Compound	Symmetry	Case	Method	Remark	Result
Ir2PtCu	P4/mmm, #123	-	hybrid DFT (HSE06)	-	density of states within about 0.2 eV of the Fermi energy 0.672 states/eV per atom; average band velocity magnitude at EF 5.279 10⁵ m/s; Hill-averaged shear modulus GH 116.7 GPa; aggregate Young's modulus Y (VRH) 306.7 GPa; elastic stiffness constant C11 441.9 GPa; elastic stiffness constant C12 189.4 GPa
Ti3Se2S4	C2/m, #12	-	DFT-LDA	-	density of states within about 0.2 eV of the Fermi energy 0.240 states/eV per atom
CrRuIrGa	F-43m, #216	(110) slab, 4.2 Å film	DFT (PBEsol)	not the ground state; doubtful	density of states within about 0.2 eV of the Fermi energy 0.994 states/eV per atom
Ta4Cr	R-3m, #166	on the lattice of V4Cr	DFT (PBEsol)	-	density of states within about 0.2 eV of the Fermi energy 0.779 states/eV per atom